Calculated properties

At the r2SCAN+rVV10 level, Sr8As3PBr4 [R-3m] shows a distance to the convex hull of 1 meV/atom, a cohesive energy (E_coh) of 3.98 eV per atom and a crystallographic density Dx of 4.11 g cm⁻³. At the r2SCAN+rVV10 level, C16H17N [P2_1] shows a distance to the convex hull of 169 meV/atom, a cohesive energy (E_coh) of 4.94 eV per atom and a crystallographic density Dx of 1.20 g cm⁻³. According to r2SCAN+rVV10, C11H11NO5Zn [P2_1] has a distance to the convex hull of 170 meV/atom, a cohesive energy (E_coh) of 4.96 eV per atom and a crystallographic density Dx of 1.80 g cm⁻³. At the r2SCAN+U level, MgMn6SiO12 [I41/acd] shows a distance to the convex hull of 0.0 meV/atom and a crystallographic density Dx of 4.60 g cm⁻³. At the DFT-r2SCAN level, RbBa3SbO6 [R-3c] shows a distance to the convex hull of 0.0 meV/atom, a cohesive energy (E_coh) of 4.82 eV per atom, a crystallographic density Dx of 6.02 g cm⁻³ and a formation energy E_f calculated with spin–orbit coupling (SOC) of -2.416 eV per atom. According to DFT-r2SCAN, Sr4MgFe2O6S2 [P-4m2] has a distance to the convex hull of 84 meV/atom, a cohesive energy (E_coh) of 5.15 eV per atom and a crystallographic density Dx of 4.43 g cm⁻³. According to DFT-r2SCAN, YSbO4 [P-1] has a distance to the convex hull of 0.0 meV/atom, a cohesive energy (E_coh) of 5.63 eV per atom, a crystallographic density Dx of 6.08 g cm⁻³ and a formation energy E_f calculated with spin–orbit coupling (SOC) of -2.622 eV per atom. According to r2SCAN+rVV10, LuBr3 [C2/m] has a distance to the convex hull of 0.0 meV/atom, a cohesive energy (E_coh) of 4.32 eV per atom and a crystallographic density Dx of 5.27 g cm⁻³. When LuBr3 (R-3) is measured, the density is 5.17 g/cm³ (given as specific gravity).